HSE06 defect energies with PBEsol corrections run on Mg-doped CuAlO₂ (10^19.3 cm⁻³) grown at 1060 °C with an anion share of 1 and a Cu share of 0 finished: acceptor energy level = 0.541 eV, base-10 logarithm of the compensating charge per cubic centimeter = 13.39, log₁₀ of the solubility C_sol in cm⁻³ = 19.63, supersaturation in energy terms = -0.0990 eV
r2SCAN run on lanthanum tungsten nitride (C2/c, No. 15) finished: average volume per atom = 20.2 Å3/atom
VASP (PBEsol) run on WS₂–MoS₂ alloy (20% MoS₂) doped with Ta to 10^20.7 cm⁻³ and grown at 1100 °C, anion share 0.75 and a hydrogen partial pressure of 10^0 bar (remark: hydrogen from H2 or its compound with the anion, whichever gives it the lower chemical potential) finished: log10 hole carrier concentration (cm-3) = 20.70, supersaturation in energy terms = -0.239 eV
r2SCAN+rVV10 run on AlSbI₅ (C2, No. 5) finished: ΔH_f = -0.53 eV atom⁻¹